We ran r²SCAN+rVV10 on K2Li4O3 in I4/mmm, No. 139 and found that its magnetic moment is 0.00 μB per formula unit.

When BiNbSb2Te6 in P1, No. 1 is calculated with r²SCAN+rVV10 (remark: the magnetic order is undecided), the net magnetic moment per f.u. is 0.6 Bohr magnetons.